Computed values

Q: What does DFT-PBEsol give for MgCd2InPd6Si2 (R3m)?
A: The cell volume V (hexagonal axes, 36 atoms) is 579.1 Å³.

Task: estimate the DFT (LDA) result for 1T-SnSe2 (P-3m1).
Answer: unit-cell volume (3 atoms) 75.71 Å³

Task: estimate the PET-OMAD-S (machine-learned potential) result for GeMo$_3$Si$_5$ (I4mm).
Answer: volume of the conventional unit cell 243.5 Å³, number of atoms in the cell 18 and volume per atom 13.53 Å³

Task: estimate the PET-OMat-S (machine-learned potential) result for In4GaAs5 (Imm2).
Answer: cell volume V 568.4 Å³ and number of formula units Z 2